We ran r2SCAN on the (001) surface of YTiGe in P4/nmm and found that its vacuum work function is 2.78 eV. When a (001) slab of intermetallic Ir2Rh (about 11 Å thick, with Ag for the outermost Rh) is calculated with HSEsol, the vacuum work function is 5.22 eV. We ran r2SCAN on a (2 1 1)-oriented surface of Y2Ni2O7 (yttrium nickel oxide) in Fd-3m (no spin) and found that its vacuum work function is 5.20 eV. When a (11-20)-oriented surface of ScHfN (scandium hafnium nitride) in P3m1 (8.0 Å film) is calculated with r²SCAN+SOC, the vacuum work function is 3.26 eV. When a (1 0 0)-oriented surface of MoSi (molybdenum silicide) in P4/nmm (MoSi termination above MoSi) is calculated with r2SCAN, the vacuum work function is 4.12 eV. When a B2 C1 Lu1(1 0 0) slab in Pbam (13.3 Å film) is calculated with HSE06, the vacuum work function is 3.27 eV. We ran r2SCAN on a (1 0 1)-oriented surface of Sr3Nb2O7 (strontium niobium oxide) in I4/mmm (Sr termination above O, Sr and O) and found that its vacuum work function is 2.33 eV. We ran r2SCAN on an intermetallic YbPdGa(1 0 0) slab in Pnma (Ga termination above Pd) and found that its vacuum work function is 4.37 eV.